formula & symmetry & theory & harmonic heat capacity per volume at 298 K by PBEsol [MJ/(m³·K)] \\
\hline
BaHoFe2O5 & P4/mmm & derived from VASP (r²SCAN) and from harmonic phonons (PBEsol) & 2.80 \\